Computed values

Mg2Sc6C (Fm-3m, No. 225), neutral nitrogen at an interstitial site (N_i), 36-atom supercell / r2SCAN / largest shift of a host atom 0.093 Å